When zinc metavanadate [C2/m] (temperature: 300) is calculated with Boltzmann equation in PET-MAD, on a structure that the potential relaxed and DFT didn't, the average phonon linewidth as a percentage of frequency at room temperature from a BTE calculation with a machine learning potential (MLP) is 12.80 %.